{"formula": "BiGeTe3", "sg": "C2/m", "xc": "r2SCAN+rVV10", "mean Bader charge (Bi) [e]": 0.76, "mean Bader charge (Ge) [e]": 0.44, "mean Bader charge (Te) [e]": -0.40}
{"formula": "Fe₇₈B₁₃Ta₉ glass", "xc": "r2SCAN meta-GGA", "remark": "a learned potential made the glass", "harmonic heat capacity (500 K) [J/(g K)]": 0.388, "harmonic heat capacity (600 K) [J/(g K)]": 0.393}
{"formula": "Ba3BiN", "sg": "P63/mmc", "case": "(11-20) surface, ending in Ba over BaBiN, from the bulk band edges", "xc": "HSE06 hybrid DFT", "surface electron affinity [eV]": 0.81}
{"formula": "Mg2AlSi2", "sg": "P-1", "xc": "r2SCAN meta-GGA", "interband ε2 (0.5 eV)": 53, "interband ε2 (0.75 eV)": 37, "interband ε2 (1 eV)": 30, "interband ε2 (1.25 eV)": 23, "interband ε2 (1.5 eV)": 22, "interband ε2 (2 eV)": 26}